Calculations on Al1 Co1 Mn1 Si1 [Pmmm, #47] with r²SCAN yield a manganese 3d density of states at the Fermi energy per eV per manganese atom of 0.85, a cobalt 3d density of states at the Fermi energy per eV per cobalt atom of 0.21, an aluminum 3p density of states at the Fermi energy per eV per aluminum atom of 0.079 and a silicon 3p density of states at the Fermi energy per eV per silicon atom of 0.087.
With r²SCAN, we obtain for As1 Ni3 Se1 [Pmc2_1, #26] a nickel 3d density of states at the Fermi energy per eV per nickel atom of 0.83, an arsenic 4s density of states at the Fermi energy per eV per arsenic atom of 0.060, an arsenic 4p density of states at the Fermi energy per eV per arsenic atom of 0.40 and a selenium 4p density of states at the Fermi energy per eV per selenium atom of 0.53.
With r²SCAN, we obtain for Ca2MgGa4Al3 [P-4m2] a calcium 3d density of states at the Fermi energy per eV per calcium atom of 0.17, a gallium 4s density of states at the Fermi energy per eV per gallium atom of 0.040, a gallium 4p density of states at the Fermi energy per eV per gallium atom of 0.24 and an aluminum 3p density of states at the Fermi energy per eV per aluminum atom of 0.11.
Calculations on Bi1 Sn4 Te7 [P-3m1, #164] with r²SCAN+rVV10 yield a bismuth 6s density of states at the Fermi energy per eV per bismuth atom of 0.026, a bismuth 6p density of states at the Fermi energy per eV per bismuth atom of 0.20, a tin 5s density of states at the Fermi energy per eV per tin atom of 0.22, a tin 5p density of states at the Fermi energy per eV per tin atom of 0.11, a tellurium 5s density of states at the Fermi energy per eV per tellurium atom of 0.012 and a tellurium 5p density of states at the Fermi energy per eV per tellurium atom of 0.39.
With r²SCAN+rVV10, we obtain for Hf1 La3 Sb5 [P6_3/mcm, #193] a lanthanum 5d density of states at the Fermi energy per eV per lanthanum atom of 0.18, a lanthanum 4f density of states at the Fermi energy per eV per lanthanum atom of 0.069, a hafnium 5d density of states at the Fermi energy per eV per hafnium atom of 0.36, an antimony 5s density of states at the Fermi energy per eV per antimony atom of 0.008 and an antimony 5p density of states at the Fermi energy per eV per antimony atom of 0.30.
Calculations on Pd1 Si1 Zr4 [P4/mcc, #124] with r²SCAN yield a zirconium 4d density of states at the Fermi energy per eV per zirconium atom of 0.76, a palladium 4d density of states at the Fermi energy per eV per palladium atom of 0.14 and a silicon 3p density of states at the Fermi energy per eV per silicon atom of 0.12.
With r²SCAN, we obtain for Sr5AgAu2 [I4/mcm] a strontium 4d density of states at the Fermi energy per eV per strontium atom of 0.61, a silver 4d density of states at the Fermi energy per eV per silver atom of 0.029 and a gold 5d density of states at the Fermi energy per eV per gold atom of 0.036.
Calculations on BaCa2Pd [Cmcm] with r²SCAN yield a barium 5d density of states at the Fermi energy per eV per barium atom of 0.73, a calcium 3d density of states at the Fermi energy per eV per calcium atom of 0.29 and a palladium 4d density of states at the Fermi energy per eV per palladium atom of 0.055.
With r²SCAN, we obtain for Ca1 Cu2 In5 [Immm, #71] a calcium 3d density of states at the Fermi energy per eV per calcium atom of 0.22, a copper 3d density of states at the Fermi energy per eV per copper atom of 0.060, an indium 5s density of states at the Fermi energy per eV per indium atom of 0.065 and an indium 5p density of states at the Fermi energy per eV per indium atom of 0.24.
With r²SCAN, we obtain for Al2 Y3 [P4/mbm, #127] an yttrium 4d density of states at the Fermi energy per eV per yttrium atom of 0.91 and an aluminum 3p density of states at the Fermi energy per eV per aluminum atom of 0.49.
With r²SCAN, we obtain for Ca5 Mn1 Pb3 [P6_3/mcm, #193] a calcium 3d density of states at the Fermi energy per eV per calcium atom of 0.23, a manganese 3d density of states at the Fermi energy per eV per manganese atom of 0.14, a lead 6s density of states at the Fermi energy per eV per lead atom of 0.005 and a lead 6p density of states at the Fermi energy per eV per lead atom of 0.39.
With r²SCAN, we obtain for La3 Ni3 Si7 [Amm2, #38] a lanthanum 5d density of states at the Fermi energy per eV per lanthanum atom of 0.31, a lanthanum 4f density of states at the Fermi energy per eV per lanthanum atom of 0.085, a nickel 3d density of states at the Fermi energy per eV per nickel atom of 0.24 and a silicon 3p density of states at the Fermi energy per eV per silicon atom of 0.20.
With r²SCAN, we obtain for Co1 In6 Sn2 [P-62m, #189] a cobalt 3d density of states at the Fermi energy per eV per cobalt atom of 0.80, an indium 5s density of states at the Fermi energy per eV per indium atom of 0.11, an indium 5p density of states at the Fermi energy per eV per indium atom of 0.20, a tin 5s density of states at the Fermi energy per eV per tin atom of 0.071 and a tin 5p density of states at the Fermi energy per eV per tin atom of 0.30.
Calculations on Al1 Mg1 Pt1 Ru1 [F-43m, #216] with r²SCAN yield a ruthenium 4d density of states at the Fermi energy per eV per ruthenium atom of 0.65, a platinum 5d density of states at the Fermi energy per eV per platinum atom of 0.12 and an aluminum 3p density of states at the Fermi energy per eV per aluminum atom of 0.18.
Calculations on B1 Ca1 Rh1 [P4/nmm, #129] with r²SCAN+rVV10 yield a calcium 3d density of states at the Fermi energy per eV per calcium atom of 0.17, a rhodium 4d density of states at the Fermi energy per eV per rhodium atom of 0.11 and a boron 2p density of states at the Fermi energy per eV per boron atom of 0.13.
With r²SCAN, we obtain for Co1 Rh1 Si2 Y1 [I-4m2, #119] an yttrium 4d density of states at the Fermi energy per eV per yttrium atom of 0.60, a cobalt 3d density of states at the Fermi energy per eV per cobalt atom of 0.68, a rhodium 4d density of states at the Fermi energy per eV per rhodium atom of 0.33 and a silicon 3p density of states at the Fermi energy per eV per silicon atom of 0.21.
Calculations on Ba2Ni5Ge3 [Ibam] with r²SCAN yield a barium 5d density of states at the Fermi energy per eV per barium atom of 0.42, a nickel 3d density of states at the Fermi energy per eV per nickel atom of 0.70, a germanium 4s density of states at the Fermi energy per eV per germanium atom of 0.027 and a germanium 4p density of states at the Fermi energy per eV per germanium atom of 0.54.
Calculations on Au1 Mo1 Pt6 [P4/mmm, #123] with r²SCAN yield a molybdenum 4d density of states at the Fermi energy per eV per molybdenum atom of 1.35, a platinum 5d density of states at the Fermi energy per eV per platinum atom of 0.77 and a gold 5d density of states at the Fermi energy per eV per gold atom of 0.33.
With r²SCAN, we obtain for Ga1 Hf2 Pd1 [Amm2, #38] a hafnium 5d density of states at the Fermi energy per eV per hafnium atom of 1.13, a palladium 4d density of states at the Fermi energy per eV per palladium atom of 0.32, a gallium 4s density of states at the Fermi energy per eV per gallium atom of 0.021 and a gallium 4p density of states at the Fermi energy per eV per gallium atom of 0.26.
Calculations on Ge1 Ir4 La2 Sb3 [P-4m2, #115] with r²SCAN yield an antimony 5p density of states at the Fermi energy per eV per antimony atom of 0.30.
With r²SCAN, we obtain for Sr2Ir4ZnGa3 [P-4m2] a strontium 4d density of states at the Fermi energy per eV per strontium atom of 0.19, an iridium 5d density of states at the Fermi energy per eV per iridium atom of 0.36, a zinc 3d density of states at the Fermi energy per eV per zinc atom of 0.011, a gallium 4s density of states at the Fermi energy per eV per gallium atom of 0.056 and a gallium 4p density of states at the Fermi energy per eV per gallium atom of 0.31.
Calculations on Ca4RhAu [P4/mmm] with r²SCAN yield a calcium 3d density of states at the Fermi energy per eV per calcium atom of 0.23, a rhodium 4d density of states at the Fermi energy per eV per rhodium atom of 0.13 and a gold 5d density of states at the Fermi energy per eV per gold atom of 0.013.
Calculations on Au4 H1 Rb7 [C2/m, #12] with r²SCAN yield a gold 5d density of states at the Fermi energy per eV per gold atom of 0.012 and a hydrogen 1s density of states at the Fermi energy per eV per hydrogen atom of 0.053.
Calculations on Ca1 Li3 Zn8 [P3m1, #156] with r²SCAN yield a calcium 3d density of states at the Fermi energy per eV per calcium atom of 0.63 and a zinc 3d density of states at the Fermi energy per eV per zinc atom of 0.006.
With r²SCAN, we obtain for Cu1 N4 Zr6 [Cmcm, #63] a copper 3d density of states at the Fermi energy per eV per copper atom of 0.13, a zirconium 4d density of states at the Fermi energy per eV per zirconium atom of 0.46 and a nitrogen 2p density of states at the Fermi energy per eV per nitrogen atom of 0.083.
Calculations on C6 Ti5 W1 [C2/m, #12] with r²SCAN yield a titanium 3d density of states at the Fermi energy per eV per titanium atom of 0.36, a tungsten 5d density of states at the Fermi energy per eV per tungsten atom of 0.63 and a carbon 2p density of states at the Fermi energy per eV per carbon atom of 0.15.
With r²SCAN, we obtain for Sr2Au5Sn3 [Ibam] a strontium 4d density of states at the Fermi energy per eV per strontium atom of 0.42, a gold 5d density of states at the Fermi energy per eV per gold atom of 0.092, a tin 5s density of states at the Fermi energy per eV per tin atom of 0.055 and a tin 5p density of states at the Fermi energy per eV per tin atom of 0.52.
Calculations on Au4 Cu2 Pd3 [C2/m, #12] with r²SCAN yield a palladium 4d density of states at the Fermi energy per eV per palladium atom of 0.36, a copper 3d density of states at the Fermi energy per eV per copper atom of 0.092 and a gold 5d density of states at the Fermi energy per eV per gold atom of 0.089.
Calculations on Ca1 Mg8 Zn4 [I4/mmm, #139] with r²SCAN yield a calcium 3d density of states at the Fermi energy per eV per calcium atom of 0.70 and a zinc 3d density of states at the Fermi energy per eV per zinc atom of 0.005.
Calculations on Cu1 Fe3 Ni2 O24 P6 [R3, #146] with r²SCAN+U yield a copper 3d density of states at the Fermi energy per eV per copper atom of 0.12, a nickel 3d density of states at the Fermi energy per eV per nickel atom of 0.10, an iron 3d density of states at the Fermi energy per eV per iron atom of 0.27, a phosphorus 3p density of states at the Fermi energy per eV per phosphorus atom of 0.007 and an oxygen 2p density of states at the Fermi energy per eV per oxygen atom of 0.50.
With r²SCAN, we obtain for Cd3 Cs4 F12 Na1 [Im-3m, #229] a cadmium 4d density of states at the Fermi energy per eV per cadmium atom of 0.45 and a fluorine 2p density of states at the Fermi energy per eV per fluorine atom of 0.43.
Calculations on Cs2 I6 Pd1 [Fm-3m, #225] with r²SCAN+rVV10 yield a palladium 4d density of states at the Fermi energy per eV per palladium atom of 0.034 and an iodine 5p density of states at the Fermi energy per eV per iodine atom of 0.14.